DFT results

At the r2SCAN+rVV10 and r2SCAN level, sulfur (S) (P3_221, trigonal) shows a dimensionless Fröhlich coupling strength for electrons of 0.040, a polaron binding energy E_pol (electron) of 1.0 meV, a polaron mass for electrons of 0.63 m₀, an αh of 0.058, a hole polaron stabilization energy of 1.5 meV and an effective mass of the hole polaron of 1.5 m₀.